Calculated properties

Within r²SCAN+rVV10, UV2Se6 [C2/m] is found to have a DOS at EF of 0.56 per eV per atom.
Within r²SCAN, Ti3Nb4V2 [P-1] is found to have a DOS at EF of 1.31 per eV per atom.
Y4AgZn3 [P4/mmm] was studied in r²SCAN, where its DOS at EF equals 0.84 per eV per atom.
Ca2Mg12Au7 [P-6] was studied in r²SCAN, where its DOS at EF equals 0.40 per eV per atom.
Sc2HfRh9 [P4/mmm] was studied in r²SCAN, where its DOS at EF equals 0.92 per eV per atom.
Within r²SCAN, Y2Pd4InSn3 [P-4m2] is found to have a DOS at EF of 0.48 per eV per atom.
Within r²SCAN, Ba3Ag3Zn [C2/m] is found to have a DOS at EF of 0.64 per eV per atom.
Within r²SCAN, TaNb3Ga2B2 [P3m1] is found to have a DOS at EF of 0.23 per eV per atom.
Within r²SCAN, Ca3La2Mg4 [P-3m1] is found to have a DOS at EF of 0.91 per eV per atom.
Within r²SCAN, SrAu4Al2 [I4/mmm] is found to have a DOS at EF of 0.31 per eV per atom.
Zr3Ru4P4 [Immm] was studied in r²SCAN, where its DOS at EF equals 0.42 per eV per atom.
Sc3Au4Al2 [C2/m] was studied in r²SCAN, where its DOS at EF equals 0.46 per eV per atom.